DFT results

At the r2SCAN meta-GGA level, Zr2Pd9Au [P4/mmm] shows a resistivity times mean free path along worst axis of 72.9 ×10⁻¹⁶ Ω m². According to HSE06 hybrid DFT, CsAgSe [Cmcm] has a calculated band gap of 2.70 eV. At the DFT-LDA level, Hf2Nb2In [I4/mmm] shows a calculated band gap of 0.00 eV. According to r²SCAN with HSE06's shift, amorphous Zn38Sn29Zr28Ga5 oxide (remark: a learned potential made the glass) has a refractive index at 633 nm of 2.075. According to r2SCAN meta-GGA, Ge interstitial migration in bixbyite diindium trioxide (doubly positive) (remark: this method missed its lab check) has a migration barrier (in all three dimensions) of 0.93 eV. According to PBEsol+DMFT at 600 K with a fixed double counting, paramagnetic, FeCo4Ga5 [P4/mmm] has a paramagnet's gap by DMFT of 0.0 eV, a mass enhancement by DMFT of 2.41, an electronic heat capacity coefficient γ by DMFT, per formula unit of 42.8 mJ/(mol K²), a largest instantaneous local moment along one axis by DMFT of 2.09 μB and a lasting local moment by DMFT of 1.41 μB. At the r2SCAN meta-GGA level, MgAg2Bi [P4/mmm] shows an energy of formation of -0.03 eV per atom. According to DFT (PBEsol), Pt6Ga5Sn [P-62m] has an energy of formation of -0.62 eV per atom. At the r²SCAN+rVV10 with HSE06 band edges level, a Cl interstitial in Na3DyCl6 [P21/c] (remark: further charges may be stable; 4f levels left out) shows a transition level above valence band (+1/-1) of 1.76 eV and a transition level below conduction band (+1/-1) of 5.00 eV. At the HSE06 + SOC level, holes in the valence band of ordered InSe0.5S0.5 [R3m] shows a Seebeck coefficient at 900 K (doping 1e+18 per cm³) of -26 μV/K, a Seebeck coefficient at 900 K (doping 1e+19 per cm³) of 237 μV/K, a Seebeck coefficient at 900 K (doping 1e+20 per cm³) of 231 μV/K and a Seebeck coefficient at 900 K (doping 1e+21 per cm³) of 85 μV/K. At the vdW-DF-cx level, thio-LISICON Li4GeS4 shows an energy of formation of -1.10 eV per atom. According to r²SCAN+rVV10, Ca(HSeO4)2·H2O [P21/c] has an energy above hull of 1 meV/atom, a cohesive energy of 3.92 eV/atom and a density of 3.33 g/cm³. At the r2SCAN meta-GGA level, Sc2IrSi2 [P4/mbm] shows a colour CIELAB (L*) of 72, a colour CIELAB (a*) of 1, a colour CIELAB (b*) of 0.00 and a colour CIELAB (C*) of 1. According to r2SCAN meta-GGA, the double perovskite Ba2MgMoO6 (1 1 0) surface (2 O termination above Ba2MgMoO2) has an outer atoms move out from slab middle (O) of -0.09 Å. At the r2SCAN meta-GGA level, TiTaSi2As2 [P4mm] (remark: metallic, and in good metals electrons carry most of the heat) shows an electronic thermal conductivity by Wiedemann Franz at 300 K of 29 W/(m K), a bulk over shear modulus of 1.48, a longitudinal sound speed of 6.17 km/s, a transverse sound speed of 3.68 km/s, a mean sound speed of 4.07 km/s, a Debye temperature of 483 K and a minimum lattice thermal conductivity of 1.2 W/(m K). According to rVV10, Ir4SO3Cl4 [P3m1] has a mean electron mass of 0.73 electron masses. According to HSE06 hybrid DFT, BaOsCl6 [R-3m] has a calculated band gap of 1.70 eV. At the BEEF-vdW level, Sc4IrAu2Zn [R-3m] shows a volume of 19.1 Å³ per atom. According to r²SCAN+rVV10, MgCl2·H2O [Pnma] has an electron density of states mass of 0.40 m_e, an effective density of conduction states at 300 K of 6.3e+18 per cm³, a distance to the next conduction band of 1.28 eV, a hole mass of 3.6 m_e, a hole density of states mass of 7.0 m_e and an effective density of valence states at 300 K of 4.7e+20 per cm³. According to HSE06 hybrid DFT, C16H14N2O4S [P-1] has a calculated least direct gap of 3.16 eV and a calculated band gap with spin-orbit coupling of 3.16 eV. According to r²SCAN+rVV10, KSr2ScCl8 [P2/m] has a volume of 29.9 Å³ per atom. At the HSE06 hybrid DFT level, InSiTe3 [P-31m] shows a calculated least direct gap of 1.19 eV and a calculated band gap with spin-orbit coupling of 0.65 eV. At the r2SCAN meta-GGA level, tetragonal CeC2 [I4/mmm] shows an elastic constant (C11) of 147 GPa, an elastic constant (C12) of 70.9 GPa, an elastic constant (C13) of -9.1 GPa, an elastic constant (C33) of 351 GPa, an elastic constant (C44) of 11.9 GPa and an elastic constant (C66) of 70.9 GPa. According to r2SCAN meta-GGA, BaMg2V2O8 [R-3] has a nearest neighbours (V–O) of 1.66 Å, a nearest neighbours (Mg–O) of 2.07 Å and a nearest neighbours (Ba–O) of 2.95 Å. At the r2SCAN meta-GGA level, Gd3Ir [Pnma] shows a states at the Fermi level of 0.75 per eV per atom. According to r²SCAN with HSE06 band edges, Ga incorporated on the Ge sublattice in GeNb2O6 [Cc] has a zero phonon line (hole capture at charge -1) of 1.80 eV, a relaxation energy (hole capture at charge -1) of 1.06 eV, a mean phonon energy (hole capture at charge -1) of 46 meV, a lower bound on the Huang Rhys factor (hole capture at charge -1) of 23.1, a classical barrier to nonradiative capture (hole capture at charge -1) of 0.13 eV and an emission peak if radiative (hole capture at charge -1) of 0.74 eV. According to DFT (PBEsol), CaGa3Ge [Cm] has a lowest optical phonon at the zone centre (negative if imaginary) of 59.00 cm⁻¹, an electron-phonon coupling constant λ of 0.701 and an electrons' mean free path at 300 K of 5.526 nm. According to r2SCAN meta-GGA, Ru5PdAl6 [Immm] has a colour CIELAB (L*) of 67, a colour CIELAB (a*) of -1, a colour CIELAB (b*) of -5 and a colour CIELAB (C*) of 5. Measurements on Cu2ZnSiS4 (wurtz-stannite, Pmn21) find a smallest direct gap of 3.32 eV (300 K). At the HSE06 hybrid DFT level, kesterite CZSiS shows a calculated smallest direct gap of 2.985 eV. According to r²SCAN+rVV10, CaCrC [P4/nmm] has a colour CIELAB (L*) of 72, a colour CIELAB (a*) of -7, a colour CIELAB (b*) of 15 and a colour CIELAB (C*) of 16. According to HSE06 hybrid DFT, Bi2Ge2S5 [P-3m1] has a calculated band gap of 0.98 eV. According to r²SCAN shifted to the HSE06 gap, BaCr2AsO10 [P-1] has an onset of direct absorption at 1 per μm of 4.12 eV, a calculated onset above band gap of 0.04 eV, an onset of direct absorption at 10 per μm of 4.35 eV, a direct absorption at 589 nm of 0.00 per μm and an efficiency of an ideal solar cell 0.5 μm thick by direct absorption of 0.0 %.